DFT results

| compound | space group | case | method | phonon thermal conductivity (κ_ph) [W m-1 K-1] | k_L (no isotope scattering) [W m-1 K-1] | lattice thermal conductivity at a grain size of 100 nm [W m-1 K-1] | lattice heat diffusivity [mm²/s] | C_V/V [MJ/(m³ K)] | heat-capacity-weighted anharmonic linewidth-to-frequency ratio in percent |
|---|---|---|---|---|---|---|---|---|---|
| InMoO4 | Cmmm, No. 65 | at 600 K | r2SCAN+U | 7.7 | 7.7 | 6.5 | 2.4 | 3.18 | 5.6 |